First-principles data

crystal, space group, system, method, remark, result, measured
aluminum phosphate, #180, -, GW (G0W0 from r2SCAN), -, calculated band gap Eg 9.46 eV, AlPO4 (phase not stated): optical gap 8.1 eV
Sr2Mg2GaSn, P21/m, -, PET-OMAD-S (machine-learned potential), -, shear modulus (VRH average) 20.05 GPa; isotropic Young's modulus in the Voigt–Reuss–Hill (VRH) scheme 49.93 GPa; highest Gamma-point phonon wavenumber of the calculated cell 227.0 cm⁻¹; Poisson's ratio (Voigt–Reuss–Hill average) 0.245; polycrystalline longitudinal elastic wave velocity vl 3.836 km/s; aggregate shear-wave velocity VS 2.229 km/s, -
"antimony-tellurium-selenium glass (47 at.% Sb, 24 at.% Te and 29 at.% Se)", -, -, r2SCAN+rVV10, a learned potential made the glass, volumetric mass density 5.617 g/cm³; tensile modulus 21.011 GPa; mean number of nearest neighbours 2.633; average distance between bonded atoms 2.784 Å; per-atom formation energy -0.073 eV atom⁻¹, -
Na4Co3IrTe8, #166, at the lattice parameters of Ag4Co3IrTe8, DFT-r2SCAN, -, nearest-neighbor distance averaged over all atoms 2.587 Å; mean bond length between the Na site and its 2 nearest neighbours 2.727 Å, -
orthorhombic Nb3B4(001) on top of SnSe(010) [Cmcm], -, -, r2SCAN+rVV10, -, shortest interfacial contact distance 2.60 Å; dipole-induced potential shift at the interface 0.316 eV, -
Y2Cu2MgS5, #14, -, DFT-r2SCAN, -, calculated minimum direct band gap 1.53 eV, -
gallium(III) telluride, #9, electrons as charge carriers, r2SCAN + SOC, "The undoped crystal's own electrons and holes change the coefficient by 10 μV/K or more up to 10¹⁸ per cm³ at 900 K, and the second set's often at heavier doping and lower temperature too. Those values hang on the gap, and on giving electrons and holes the same relaxation time. r2SCAN usually makes a gap too narrow. HSE06 gives these bands a gap of 1.15 eV", 600 K Seebeck coefficient when doped to 1e+18 carriers per cubic centimeter -586 μV/K; 600 K Seebeck coefficient when doped to 1e+19 carriers per cubic centimeter -390 μV/K; 600 K Seebeck coefficient when doped to 1e+20 carriers per cubic centimeter -213 μV/K; 600 K Seebeck coefficient when doped to 1e+21 carriers per cubic centimeter -91 μV/K, -
NiRhF6, R-3, on the lattice of ZnRhF6, DFT-r2SCAN, without LO-TO splitting, highest optical phonon frequency at Γ 560 cm⁻¹, -